DFT results

r2SCAN gives K2GeS6O21 (P-3) an energy above the convex hull of 0.0 meV/atom, an E_coh per atom of 4.27 eV atom⁻¹ and a mass density of 2.59 g/cm³.
r2SCAN+U predicts that the magnesium cobalt manganese oxide Mg30CoMnO32 (P4/mmm) has an electric field gradient Vzz at Co of 10.6 ×10²¹ V/m², a cobalt electric field gradient (EFG) asymmetry parameter of 0.42, a Co quadrupolar coupling constant CQ (absolute value) of 107 MHz, a highest ν_NQR(Co) of 22.6 MHz, an electric field gradient Vzz at Mn of 0.066 ×10²¹ V/m² and a manganese electric field gradient (EFG) asymmetry parameter of 0.31.
r2SCAN predicts that the Ca-Pd-Al compound Ca16PdAl12 (Cm) has a mean Bader basin volume V_Bader of Ca of 19.2 Å3, a mean Bader basin volume V_Bader of Pd of 43.2 Å3 and a mean Bader basin volume V_Bader of Al of 36.5 Å3.
the study of doping limits (r2SCAN, against HSE06's band edges) predicts that β-sulfate of potash has an E_pin(p-type) − E_VBM of 0.50 eV.
r2SCAN+U shifted to the HSE06 gap gives Li5V(PO4)2F2 (P21/c) an optical absorption edge at 1 μm⁻¹ (direct transitions only) of 5.21 eV, a calculated E_onset − Eg of 1.60 eV, an optical absorption edge at 10 μm⁻¹ (direct transitions only) of 5.27 eV, a linear absorption coefficient (direct transitions, 589 nm) of 0.00 per μm and an ideal solar cell efficiency for a 0.5 μm thick absorber with direct absorption only of 0.1 %.
HSE06 predicts that P on O's site in monoclinic ZrO2 (P21/c) (site 4e at 0.43 0.17 0.66) (remark: further charges may be stable) has a charge-state transition level (3+/1+) referenced to the VBM of 3.01 eV, a charge-state transition level (3+/1+) under the CBM of 2.25 eV, a charge-state transition level (1+/1-) referenced to the VBM of 3.52 eV and a charge-state transition level (1+/1-) under the CBM of 1.73 eV.
r2SCAN+rVV10 gives C16H14I2N2 (P21/c) an effective mass of electrons at an angle of 20° to [101] of 2.7 mₑ and an effective electron mass in the b direction of 3.9 mₑ.
r2SCAN+rVV10 with HSE06 band edges gives Mg on Sn's site in Cu2MgSnTe4 (I-42m) (in the growth that favours it most) (remark: further charges may be stable) a defect formation enthalpy with the Fermi energy at midgap of 1.04 eV.